| crystal | space group | theory | result |
|---|---|---|---|
| Ag₃Cu₃Ga₂ | Pmmm | DFT-HSE06 | formation energy from the elements -0.01 eV atom⁻¹ |
| Y2Pd2Cu15 | R-3m | DFT-r2SCAN | ρλ product along the least favorable axis 16.4 ×10⁻¹⁶ Ω m² |